Calculated properties

r²SCAN+rVV10 predicts that amorphous Si39C35H16O10 at 2.355 g/cm³ (remark: a learned potential made the glass) has a Young's modulus of 164 GPa, a mean bond length of 1.874 Å, a formation energy of -0.330 eV/atom and a pressure of -4.9 GPa. DFT-r2SCAN predicts that Al8 Fe4 La1 (P1) has a Young's modulus of 183 GPa. DFT-HSE06 predicts that As2 Cd1 Sr2 (Cmc2₁) has a Young's modulus of 65.7 GPa, a shear modulus of 26 GPa, a bulk modulus of 42 GPa and a universal index of elastic anisotropy of 0.39. DFT-r2SCAN gives Na1 O24 Tc1 Y11 Zr3 (P1) a Young's modulus of 151 GPa. r²SCAN+rVV10 gives amorphous B₀.₆₇H₀.₃₃ (mass density 1.620 g cm⁻³) (remark: a learned potential made the glass) a Young's modulus of 102 GPa, a mean coordination of 6.03, a mean bond length of 1.785 Å, a formation energy of 0.0672 eV/atom and a pressure of 1.4 GPa. r²SCAN+rVV10 predicts that amorphous C₃₁N₆Si₆₃ (mass density 2.505 g cm⁻³) (remark: a learned potential made the glass) has a Young's modulus of 179.693 GPa, a mean bond length of 2.038 Å, a formation energy of 0.147 eV/atom and a pressure of -6.177 GPa. r²SCAN+rVV10 gives amorphous Si₀.₆₈C₀.₀₈H₀.₂₄ (mass density 2.357 g cm⁻³) (remark: a learned potential made the glass) a Young's modulus of 109.829 GPa, a mean coordination of 4.004, a mean bond length of 2.275 Å, a formation energy of 0.206 eV/atom and a pressure of 5.806 GPa. r²SCAN+rVV10 gives amorphous B₀.₆₃C₀.₀₇N₀.₁₂H₀.₁₈ (mass density 1.759 g cm⁻³) (remark: a learned potential made the glass) a Young's modulus of 160.149 GPa, a mean coordination of 4.739, a mean bond length of 1.701 Å, a formation energy of -0.143 eV/atom and a pressure of -1.344 GPa. r²SCAN+rVV10 gives amorphous C43H29N15Si13 at 1.940 g/cm³ (remark: a learned potential made the glass) a Young's modulus of 98.569 GPa, a mean coordination of 3.274, a mean bond length of 1.603 Å, a formation energy of -0.089 eV/atom and a pressure of 0.865 GPa.